Cd3BeS4 [I-42m] | r2SCAN meta-GGA | bulk modulus at 0 K: 67 GPa | bulk modulus at 300 K: 66 GPa | heat capacity at constant pressure at 300 K: 178.4 J/(mol K) | specific heat at 300 K: 0.375 J/(g K)
Ag2CdSiS4 [Pmn21] | r2SCAN meta-GGA | bulk modulus at 0 K: 59 GPa | bulk modulus at 300 K: 58 GPa | heat capacity at constant pressure at 300 K: 180.0 J/(mol K) | specific heat at 300 K: 0.371 J/(g K)
CaV4O9 [P4/n] | r2SCAN+U | bulk modulus at 0 K: 50 GPa | bulk modulus at 300 K: 49 GPa | heat capacity at constant pressure at 300 K: 256 J/(mol K) | specific heat at 300 K: 0.661 J/(g K)